{"compound": "Co2Zn2Ge", "space_group": "P-3m1", "system": "-2.4% uniaxial strain along [11-20], other dimensions held", "method": "r2SCAN meta-GGA", "remark": "without LO-TO splitting", "top optical phonon [cm⁻¹]": 317}
{"compound": "Zr2AgH3", "space_group": "P-3m1", "system": "(0001) surface", "method": "r2SCAN meta-GGA", "work function [eV]": 3.63}
{"compound": "Nb3Pd", "space_group": "Pm-3n", "method": "DFT-LDA", "bulk modulus [GPa]": 216}
{"compound": "TlHg3", "space_group": "No. 221", "method": "r2SCAN meta-GGA", "bulk modulus [GPa]": 27}
{"compound": "Bi2Te3", "space_group": "No. 42", "system": "negative charge carriers (e⁻)", "method": "r²SCAN + SOC", "remark": "The undoped crystal's own electrons and holes change the coefficient by 10 μV/K or more up to 10¹⁸ per cm³ at 300 K, up to 10¹⁹ at 600 K and up to 10²⁰ at 900 K, and the second set's often at heavier doping and lower temperature too. Those values hang on the gap, and on giving electrons and holes the same relaxation time. r2SCAN usually makes a gap too narrow. HSE06 gives these bands a gap of 0.17 eV", "Seebeck coefficient at 600 K (doping 1e+18 per cm³) [μV/K]": -65, "Seebeck coefficient at 600 K (doping 1e+19 per cm³) [μV/K]": -114, "Seebeck coefficient at 600 K (doping 1e+20 per cm³) [μV/K]": -98}
{"compound": "ordered ZnTe0.8S0.2", "space_group": "No. 44", "system": "V_Zn, Wyckoff 2a (0, 0, 0), at the chemical potential limit that most favors the defect", "method": "r²SCAN+rVV10 with HSE06 band edges", "remark": "further charges may be stable", "formation energy with Fermi level at valence band top (charge -1) [eV]": 1.52, "formation energy with Fermi level at valence band top (charge -2) [eV]": 2.19}
{"compound": "Zr2PdTe4", "space_group": "No. 12", "method": "HSE06 hybrid DFT", "calculated band gap [eV]": 0.00}
{"compound": "cubic CsHgCl3", "space_group": "Pm-3m", "method": "r²SCAN+rVV10", "bulk over shear modulus": 2.65, "longitudinal sound speed [km/s]": 3.36, "transverse sound speed [km/s]": 1.69, "mean sound speed [km/s]": 1.89, "Debye temperature [K]": 182, "minimum lattice thermal conductivity [W/(m K)]": 0.39}
{"compound": "TiZnO3", "space_group": "No. 36", "method": "r2SCAN meta-GGA", "remark": "without LO-TO splitting", "top optical phonon [cm⁻¹]": 774}
{"compound": "CuRuMg2", "space_group": "No. 123", "system": "(110)-plane biaxial strain: +1%", "method": "r2SCAN meta-GGA", "density of states within about 0.2 eV of the Fermi level [states/eV per atom]": 0.435, "mean Fermi velocity [10⁵ m/s]": 4.739, "energy relative to the unstrained cell [meV/atom]": 1.708, "mean in-plane stress, positive in tension [GPa]": 1.810}
{"compound": "MnMg6As2", "space_group": "No. 189", "method": "PBEsol+SOC", "calculated band gap [eV]": 0.00}
{"compound": "ZnHgCdSe3", "space_group": "No. 156", "method": "DFT (PBEsol)", "volume [Å³ per atom]": 26.4}
{"compound": "ordered Sn0.5Ge0.5Se0.5Te0.5", "space_group": "No. 31", "method": "r²SCAN+rVV10", "energy of formation [eV per atom]": -0.24}
{"compound": "aluminum fluoride (11−20) (rhombohedral trifluoride structure)/zinc(0001) interface", "method": "r²SCAN+rVV10 with HSE06 band edges", "electron barrier [eV]": 0.96}
{"compound": "Al2SiSe", "space_group": "I-42d", "method": "HSE06 hybrid DFT", "calculated least direct gap [eV]": 1.95, "calculated band gap with spin-orbit coupling [eV]": 1.76}
{"compound": "AgLi2AsS4", "space_group": "No. 121", "method": "DD-r²SCANH", "calculated smallest direct gap [eV]": 3.309}
{"compound": "Zr2Ni4GaSb", "space_group": "P-3m1", "method": "r2SCAN meta-GGA", "states at Fermi level with spin-orbit coupling [per eV per atom]": 0.55}
{"compound": "CuSc3Si2", "space_group": "No. 62", "method": "r2SCAN meta-GGA", "interband ε2 (3 eV)": 9.5, "interband ε2 (5 eV)": 9.6}
{"compound": "Pm-3n Nb3Pt(110)/I-42d copper aluminum disulfide (110) interface", "method": "r²SCAN+rVV10", "shortest distance across [Å]": 2.44, "interface dipole [eV]": -1.02}
{"compound": "PtScGe2As5", "space_group": "No. 2", "method": "r²SCAN+rVV10", "net moment [μB per atom]": 0.00}
{"compound": "CdAg2GeS4", "space_group": "No. 82", "method": "DFT (PBEsol)", "lowest optical phonon at the zone centre (negative if imaginary) [cm⁻¹]": 28.10}
{"compound": "FeLaMg2Ba", "space_group": "No. 123", "method": "r2SCAN meta-GGA", "volume [Å³ per atom]": 28.4}
{"compound": "RuAl3", "space_group": "Pm-3n", "method": "r2SCAN meta-GGA", "calculated band gap [eV]": 0.00}
{"compound": "IrFeTi2", "space_group": "No. 123", "system": "Fe_Ti[0], 32-atom host supercell, chemical potentials taken from the elemental phases", "method": "DFT (PBEsol)", "defect formation energy [eV]": 1.16}
{"compound": "MgTe2O5", "space_group": "No. 60", "system": "Mg_Te", "method": "r²SCAN with HSE06 band edges", "remark": "further charges may be stable", "transition level above valence band (-1/-2) [eV]": 1.47, "transition level below conduction band (-1/-2) [eV]": 1.90}
{"compound": "MnMo3B4", "space_group": "No. 25", "method": "r2SCAN meta-GGA", "absorption of a small sphere in water (400 to 700 nm) [μm²/μm³]": 14, "absorption of a small sphere in water (700 to 1350 nm) [μm²/μm³]": 4.2}
{"compound": "CoTi2Si2", "space_group": "No. 127", "method": "DFT (PBEsol)", "lowest optical phonon at the zone centre (negative if imaginary) [cm⁻¹]": 137.3}
{"compound": "MgCaS2", "space_group": "No. 166", "system": "hole-type charge carriers", "method": "r²SCAN + SOC", "highest power factor over relaxation time (with a coefficient of at least 100 microvolt per K, 300 K) [×10¹⁰ W/(m K² s)]": 6.4}
{"compound": "AlNi3CaB", "space_group": "No. 191", "method": "r2SCAN meta-GGA", "remark": "metallic, and in good metals electrons carry most of the heat", "bulk over shear modulus": 2.06, "longitudinal sound speed [km/s]": 6.42, "transverse sound speed [km/s]": 3.48, "mean sound speed [km/s]": 3.89, "Debye temperature [K]": 493, "minimum lattice thermal conductivity [W/(m K)]": 1.4}
{"compound": "DyCa3As3", "space_group": "No. 9", "method": "r²SCAN+rVV10", "hole mass (along b) [m_e]": 0.33, "hole mass (normal to the ab plane) [m_e]": 0.37, "hole mass (along a) [m_e]": 0.39}
{"compound": "monazite-type BiPO4", "system": "S_O, Wyck. 4e, frac. coords [0.18, 0.51, 0.24]", "method": "r²SCAN with HSE06 band edges", "remark": "further charges may be stable", "transition level above valence band (+4/+2) [eV]": 1.33, "transition level below conduction band (+4/+2) [eV]": 3.99, "transition level above valence band (+2/0) [eV]": 1.56, "transition level below conduction band (+2/0) [eV]": 3.77, "transition level above valence band (0/-4) [eV]": 4.97, "transition level below conduction band (0/-4) [eV]": 0.35}
{"compound": "Zn2Pd2Zr", "space_group": "No. 127", "method": "r²SCAN+SOC", "calculated band gap [eV]": 0.00}